First-principles data

Within r2SCAN with HSE06 band edges, Zr_Lu in orthorhombic B₅Lu₃O₁₂ in Pmna (4e Wyckoff site, (x, y, z) = (0.13, 0, 0)) is found to have an emission width at 300 K (hole capture at charge 0) of 0.71 eV.
Within r2SCAN+rVV10, rhombohedral SbSe₂Zr₂ in R3̄m is found to have an exfoliation energy of 20.9 meV/Å², an exfoliation energy of 55 meV/atom, a layer states at Fermi level of 0.53 per eV per atom, a layer work function of 4.87 eV and a layer thickness between outermost nuclei of 6.63 Å.